r2SCAN+rVV10 predicts that monoclinic YInS3 in P2_1/m, #11 has a distance between the nearest indium and sulfur atoms of 2.40 Å and a distance between the nearest yttrium and sulfur atoms of 2.68 Å. HSE06 hybrid DFT predicts that beta-NaTiP2O7 has a calculated minimum direct band gap of 3.21 eV. r2SCAN meta-GGA predicts that triclinic La4As2O4S5 in P1, #1 has an ε∞ of 5.76, a vibrational part of the static dielectric constant of 12.0, an index of refraction (n) of 2.40, a n_max − n_min of 0.163, a sub-bandgap reflectance of 0.169 and an αel of 46.3 Å³ per formula unit. r2SCAN+D3 gives orthorhombic NiSO4 in Cmcm, #63 a calculated minimum direct band gap of 2.88 eV. r2SCAN meta-GGA predicts that a (110)-oriented tetragonal CaIrZn3 surface in P4/nmm, #129 (top layer IrZn2, then CaZn and, on the other side, top layer CaZn, then IrZn2) has an avg. surface energy γs of 1.12 J/m² and an isotropic part of the mean tensile surface stress of 0.6 N/m. DFT (PBEsol) predicts that orthorhombic CdGeAs2 in Amm2, #38 (lattice fixed to that of CdSiAs2) has a density of electronic states g(E) within roughly 0.4 eV on either side of the Fermi level of 0.264 states/eV per atom. r2SCAN meta-GGA gives a (21-30)-oriented hexagonal Mo2Mn3Si surface in P6_3/mmc, #194 a surface energy of 2.26 J/m². r2SCAN meta-GGA gives trigonal K2Pt(CN)6 in P-31m, #162 an average vibrational frequency of the potassium atoms of 114 cm^-1, an average vibrational frequency of the platinum atoms of 158 cm^-1, an average vibrational frequency of the carbon atoms of 738 cm^-1 and an average vibrational frequency of the nitrogen atoms of 509 cm^-1. r2SCAN meta-GGA predicts that wurtzite ZnSe has a mean coefficient of linear thermal expansion at 100 K of 4.2 ppm/°C, a mean coefficient of linear thermal expansion at 200 K of 7.2 ppm/°C, a mean coefficient of linear thermal expansion at 300 K of 8.1 ppm/°C, a mean coefficient of linear thermal expansion at 400 K of 8.4 ppm/°C, a mean coefficient of linear thermal expansion at 500 K of 8.5 ppm/°C and a mean coefficient of linear thermal expansion at 700 K of 8.6 ppm/°C. When ZnSe (F-43m) is measured, the linear thermal expansion coefficient is 7.57 10⁻⁶/K (CVD material). PBEsol+DMFT predicts that tetragonal Sr2PtCoSi2 in P-4m2, #115 (under biaxial strain of -0.8% in the (001) plane) has a maximum dynamically screened moment of a d shell in the paramagnetic state of 0.202 μ_B, a largest instantaneous d-shell moment m_inst of 1.384 μ_B and a m*/m_band of 1.175. r2SCAN meta-GGA predicts that Y6Pd2In in Immm has a mean atoms-in-molecules (AIM) charge on Y of 1.16 e, a mean atoms-in-molecules (AIM) charge on Pd of -2.29 e and a mean atoms-in-molecules (AIM) charge on In of -2.39 e. MACE-MPA-0 (machine-learned potential) predicts that trigonal TlCdPCl6 in P312, #149 has a softest optical mode frequency at q = 0 (negative if unstable) of -43.41 cm^-1.